DFT results

When Co3Ni2 (P4/mmm) is calculated with PET-OMat-S (machine-learned potential), the volume is 10.8 Å³/atom.
We ran SCAN+rVV10 on SnSi6C (P-42m) (-1.2% (001) biaxial strain) and found that its volume is 18.2 Å³/atom.
When C13H17BrN2O (P2_1) is calculated with r²SCAN+rVV10, the volume is 9.3 Å³/atom.
We ran r2SCAN on a substitutionally disordered alloy of B0.222Al3.778C3 (R-3m) and found that its volume is 11.3 Å³/atom.
We ran r²SCAN+rVV10 on Mg6Se5S (C2/m) and found that its volume is 19.8 Å³/atom.
When Co8P8Te5Se3 (P1) (-1% biaxial strain in the (001) plane) is calculated with r2SCAN (remark: doubtful: the cell isn't fully relaxed), the volume is 15.8 Å³/atom.
We ran r2SCAN on Sc3Rh2PdGa3 (P-62m) and found that its volume is 16.9 Å³/atom.
We ran r²SCAN+U on CuMn2F9 (P-3m1) and found that its volume is 13.6 Å³/atom.